Simulation summary

Compound	Space group	Case	Functional	Remark	Result	lab value
InGaP2	Pmn21	-	GGA-PBEsol	-	calculated smallest direct gap 0.923 eV	Ga0.5In0.5P (alloy, F-43m): band gap 1.9 eV (298 K, direct, random alloy (disordered Ga/In))
LaMg2Ni9	R-3m	-	r²SCAN	-	rms displacement along one axis at 298 K (La) 0.080 Å; rms displacement along one axis at 298 K (Mg) 0.089 Å; rms displacement along one axis at 298 K (Ni) 0.078 Å	-
Nb4Se7S	P3m1, No. 156	-	r²SCAN+rVV10	-	volume 22 Å³/atom	-
CoNi14Pt	Amm2, No. 38	-	r²SCAN	-	electrons per atom (filled shells, Co 3d) 7.7; band centre from the Fermi level (filled shells, Co 3d) -2.95 eV; electrons per atom (filled shells, Ni 3d) 8.8; band centre from the Fermi level (filled shells, Ni 3d) -2.34 eV; electrons per atom (filled shells, Pt 5d) 9.0; band centre from the Fermi level (filled shells, Pt 5d) -4.52 eV	-
AgIr(SO4)2	C2/m, No. 12	C dopant on an O site (CO), 8j position, fractional coordinates 0.02, 0.26, 0.29, at the defect's most favourable allowed chemical potentials	r²SCAN with HSE06 band edges	-	formation energy with Fermi level at valence band top (charge +1) 3.76 eV; formation energy with Fermi level at valence band top (charge 0) 4.54 eV; formation energy with Fermi level at valence band top (charge -1) 6.80 eV	-
Mo3S5Te	Cm, No. 8	-	r²SCAN-L	-	electron effective mass 0.68 m_e	-
Ge2S3Te	P3m1, No. 156	-	rVV10	-	density of states within about 0.2 eV of the Fermi level 0.371 states/eV per atom	-
Sr2CmSbO6	P21/c, No. 14	-	r²SCAN	-	quadrupole coupling size (Sb) 14.1 MHz; highest NQR line (Sb) 3.79 MHz	-
K2Ti(BO3)2	R-3m, No. 166	-	r²SCAN	-	bulk over shear modulus 2.07; longitudinal sound speed 6.89 km/s; transverse sound speed 3.73 km/s; mean sound speed 4.17 km/s; Debye temperature 545 K; minimum lattice thermal conductivity 1.5 W/(m K)	-
Fe9O10	P-1	-	r²SCAN+U	-	bulk modulus 160 GPa	-
Ni2CuAl	I4/mmm	-	r²SCAN	-	permittivity at 633 nm (ε1) -8.1; permittivity at 633 nm (ε2) 15	-
HfRu2P2	I4/mmm, No. 139	-	GGA-PBEsol	-	elastic constant C33 418.4 GPa; elastic constant C44 60.19 GPa; Drude plasma energy (mean over directions) 5.038 eV; Drude plasma energy (in the basal plane) 4.504 eV; Drude plasma energy (along c) 5.964 eV; resistivity times mean free path, ρλ (mean over directions) 12.71 10⁻¹⁶ Ω m²	-
Te	Pnnm, No. 58	-	r²SCAN+rVV10	-	calculated band gap 0.0 eV	Te (trigonal): band gap 0.33 eV (300 K, direct)
inverse spinel CuGa2O4	Imma, No. 74	-	r²SCAN	-	rms displacement along one axis at 298 K (Cu) 0.068 Å; rms displacement along one axis at 298 K (Ga) 0.062 Å; rms displacement along one axis at 298 K (O) 0.070 Å	-
α-quartz SiO2	P3221	Zr on Si's site next to interstitial Cu	HSE06	-	transition level above valence band (+2/+1) 1.48 eV; transition level below conduction band (+2/+1) 6.31 eV	-
CuAu-ordered CuAlS2	-	-	r²SCAN	-	mean electronic relative permittivity 5.945; long-wavelength refractive index (mean over directions) 2.438	CuAlS2 (chalcopyrite, I-42d): refractive index 2.4
InSiTe3	P-31m, No. 162	Te vacancy defect (VTe)	r²SCAN+rVV10 with HSE06 band edges	-	zero phonon line (electron capture at charge +1) 0.69 eV; relaxation energy (electron capture at charge +1) 0.46 eV; mean phonon energy (electron capture at charge +1) 21 meV; lower bound on the Huang Rhys factor (electron capture at charge +1) 22.0; classical barrier to nonradiative capture (electron capture at charge +1) 0.03 eV	-
CaYIn	P63/mmc, No. 194	-	r²SCAN	-	interband ε2 (0.5 eV) 16; interband ε2 (0.75 eV) 21; interband ε2 (1 eV) 28; interband ε2 (1.25 eV) 34; interband ε2 (1.5 eV) 35; interband ε2 (2 eV) 17	-
Sn4TeSe2S	P2/m	-	r²SCAN+SOC	The undoped crystal's own electrons and holes change the coefficient by 10 μV/K or more up to 10¹⁹ per cm³ at 300 K, up to 10²⁰ at 600 K and up to 10²⁰ at 900 K, and the second set's often at heavier doping and lower temperature too. Those values, of which some even have their sign reversed, hang on the overlap, and on giving electrons and holes the same relaxation time. r2SCAN can close a real gap. HSE06 gives these bands no gap	undoped conductivity over relaxation time (best conducting, 300 K) 12 ×10¹⁸ per Ω m s; undoped conductivity over relaxation time (best conducting, 600 K) 15 ×10¹⁸ per Ω m s; undoped conductivity over relaxation time (best conducting, 900 K) 21 ×10¹⁸ per Ω m s; undoped conductivity over relaxation time (second, 300 K) 12 ×10¹⁸ per Ω m s; undoped conductivity over relaxation time (second, 600 K) 15 ×10¹⁸ per Ω m s; undoped conductivity over relaxation time (second, 900 K) 21 ×10¹⁸ per Ω m s	-
La2Pt3GaAl4	P-4m2, No. 115	-	r²SCAN	-	interband ε2 (0.5 eV) 79; interband ε2 (0.75 eV) 47; interband ε2 (1 eV) 28; interband ε2 (1.25 eV) 21; interband ε2 (1.5 eV) 25; interband ε2 (2 eV) 13	-
Cr3Sn2Se8	C2/m, No. 12	-	r²SCAN	-	states at Fermi level with spin-orbit coupling 0.08 per eV per atom	-
Li4PdSbO6	C2, No. 5	-	HSE06	-	sizes of the largest moments within atomic spheres (Pd) 0.57 μB; sizes of the largest moments within atomic spheres (O) 0.10 μB	-
NbC	P63/mmc, No. 194	-	r²SCAN	-	mean Bader charge (Nb) 1.81 e; mean Bader charge (C) -1.81 e	-
Ga3GeCN3	Pm, No. 6	-	GGA-PBEsol	without LO-TO splitting	highest zone-center phonon 736 cm-1	-